Calculated properties

barium hydride (011) on a cadmium telluride (110) substrate by r2SCAN+rVV10 => work of interfacial separation 0.749 J/m2, smallest cross-interface atomic separation 1.84 Å, interface dipole -1.47 eV
lithium oxide (111)–silver(111) interface by r2SCAN+rVV10 (remark: this method failed a lab check: a work of adhesion's change between two substrates) => work of separation (WoS) 0.570 J/m2, work of adhesion (limited to the metal's work of cohesion) 0.570 J/m2, contact angle θ 123 °